Computed values

In<sub>3</sub>GaPSb<sub>3</sub> (R3m), under an applied pressure of 2 GPa
functional: HSEsol
mean atomic volume: 29.1 Å³/atom

Ba<sub>2</sub>VO<sub>4</sub> (Pnma)
functional: r²SCAN+U
mean Bader charge on barium atoms: 1.58 e
mean Bader charge on vanadium atoms: 2.01 e
mean Bader charge on oxygen atoms: -1.29 e

InFeIr<sub>2</sub> (P4/mmm), P4/mmm ordering, 33% unlike pairs
functional: PBEsol
net magnetic moment μ: 0.75 μ_B/atom

Mn3Fe2Si3 (P63/mcm)
functional: r2SCAN
first moment of the normalized manganese partial phonon density of states: 194 cm⁻¹
first moment of the normalized iron partial phonon density of states: 241 cm⁻¹
first moment of the normalized silicon partial phonon density of states: 327 cm⁻¹

Cd<sub>3</sub>GeN (Pm-3m)
functional: TM
mean atomic volume: 18.7 Å³/atom

Sr2ZnNAs (P21/m)
functional: PET-MAD-S 1.6 (machine-learned potential)
remark: without LO-TO splitting
ω<sub>max</sub>(Γ): 605 cm⁻¹

ScHf3Co4 (Pmmm)
functional: r2SCAN
net magnetic moment μ: 0.39 μ_B/atom

TbMgNi (Cmcm)
functional: r2SCAN
% change in a per 1% change in cell volume: 0.40
percent change in lattice parameter b per 1% change in volume: 0.45
% change in c per 1% change in cell volume: 0.15